Simulation summary

crystal; space group; case; theory; remark; result
BaSr₂CaS₄; P2/m; -; r²SCAN+rVV10; -; "gap slope with pressure -39.5 meV/GPa; calculated gap slope with log volume 2.12 eV; calculated least direct gap slope with log volume 2.12 eV; hydrostatic bulk modulus 53.6 GPa"
CrPSeS₃; C2/m; at 300 K; r²SCAN+rVV10; -; "median speed (heat carriers along the worst direction) 1.4 km/s; median lifetime (heat carriers along the worst direction) 44 ps"
BaLaReN₄; P2₁/m; -; r2SCAN; -; "mean Bader basin volume (Ba) 26.8 Å³; mean Bader basin volume (La) 19.8 Å³; mean Bader basin volume (Re) 12.3 Å³; mean Bader basin volume (N) 18.3 Å³"
Sr3Ca4Sn3N2; Cmmm; -; r2SCAN; -; states at the Fermi level 0.14 per eV per atom
La₄FeGa₃O₁₂; P1̄; -; r²SCAN+U; -; "rms displacement along one axis at 298 K (La) 0.071 Å; rms displacement along one axis at 298 K (Fe) 0.061 Å; rms displacement along one axis at 298 K (Ga) 0.059 Å; rms displacement along one axis at 298 K (O) 0.082 Å"
CaMg₅As₄; P3̄m1; -; r2SCAN; -; "bulk over shear modulus 1.78; longitudinal sound speed 5.37 km/s; transverse sound speed 3.04 km/s; mean sound speed 3.38 km/s; Debye temperature 358 K; minimum lattice thermal conductivity 0.81 W/(m K)"
Mg₂WO₅; Cmcm; positive charge carriers (holes); HSE06+SOC; -; "highest power factor over relaxation time (600 K) 22 ×10¹⁰ W/(m K² s); highest power factor over relaxation time (900 K) 33 ×10¹⁰ W/(m K² s)"
BaLa₂P; R3m; -; r²SCAN+rVV10; -; "plasma frequency 1.53 eV; rms Fermi velocity 1.76 ×10⁵ m/s; resistivity times mean free path 41.9 ×10⁻¹⁶ Ω m²; lowest plasma frequency 0.42 eV; highest plasma frequency 1.84 eV; resistivity times mean free path along best axis 28.8 ×10⁻¹⁶ Ω m²"
BaAgB₉O₁₅; R3c; at 300 K; r2SCAN; -; "frequency below which heat is carried in 100 nm grains (50%) 265 cm-1; frequency below which heat is carried in 100 nm grains (90%) 620 cm-1"
Co₃Ni; P6₃/mmc; at 8 GPa; LDA; -; calculated band gap 0.00 eV
CaNpZrO₆; P3̄1c; -; r²SCAN+U; -; "electrons per atom (filled shells, O 2p) 4.7; band centre from the valence band top (filled shells, O 2p) -2.14 eV"
LaYIn₂Bi₂Sb₂; Pm; -; r²SCAN+rVV10; -; volume 29.3 Å³ per atom
Na₂Ba₄Tc₂O₁₁; Amm2; -; r2SCAN; -; "effective density of valence states at 300 K 1.7e+20 per cm³; distance to the next valence band of its spin 0.05 eV; distance to the valence top of the other spin 1.68 eV"
Pt₂TiSn; Cmcm; -; r2SCAN; -; "states at the Fermi level per eV per atom of its element (Pt 5d) 0.23; states at the Fermi level per eV per atom of its element (Ti 3d) 0.86; states at the Fermi level per eV per atom of its element (Sn 5s) 0.059; states at the Fermi level per eV per atom of its element (Sn 5p) 0.27"
Ti₃TaFe₂NiIrAs₄; P2; -; r2SCAN; -; formation energy -0.70 eV per atom
Cu3Au-type HfIr₃; -; -; PBEsol; -; lowest optical phonon at the zone centre (negative if imaginary) 135.8 cm⁻¹
TiRu3O8; P21/c; (111) surface; r2SCAN; -; surface energy 1.12 J/m²
La₂MgCSb; P4/mmm; -; r2SCAN; -; "mean Bader charge (La) 1.46 e; mean Bader charge (Mg) 1.45 e; mean Bader charge (C) -2.44 e; mean Bader charge (Sb) -1.92 e"
Sr₂CuH₆; I4/mmm; -; r2SCAN; -; volume 11.2 Å³ per atom
NiV2O6; C2/m; gap: HSE06, wavelength: 193, period: 100, width: 30, height: 180; r²SCAN+U with the gap of HSE06, with independent particles; -; "film's refractive index n at 193 nm 2.21; film's extinction coefficient k at 193 nm 1.18"
(101̄4) NdZnSn surface; P6₃/mmc; outermost layer Zn, subsurface Sn, Sn, Zn and 4 Nd; r2SCAN; -; tensile surface stress averaged over directions 1.0 N/m
anatase TiO₂; -; aluminum on the titanium site paired with niobium on the titanium site (Al_Ti–Nb_Ti); HSE06; -; "binding energy (positive if they attract) (Al_Ti(0) + Nb_Ti(+1) → Al_Ti–Nb_Ti(+1)) 0.07 eV; binding energy (positive if they attract) (Al_Ti(-1) + Nb_Ti(+1) → Al_Ti–Nb_Ti(0)) 0.12 eV"
Ra2CuPoO6; Fm-3m; Sb substituting for Po, 1 in 4; HSE06; doubtful: it includes the strain energy of another functional's geometry; substitution energy -1.73 eV
CaB₁₂H₁₂; C2/c; -; r2SCAN; -; "electron Frohlich coupling 2.91; electron polaron binding 74 meV; electron polaron mass 1.3 m_e; mean longitudinal polar phonon 24 meV"